DFT results

compound	space group	theory	result
Se	C2/m	r2SCAN+rVV10	hole density-of-states effective mass 1.3 m_e; effective DOS N_v (T = 300 K) 3.6e+19 cm^-3; energy offset between the first and second valence bands 0.35 eV
MgNiCo5O12	P1	r2SCAN+U+rVV10	hole density-of-states effective mass 6.1 m_e; effective DOS N_v (T = 300 K) 3.8e+20 cm^-3; ΔE to next VB (same spin) 0.00 eV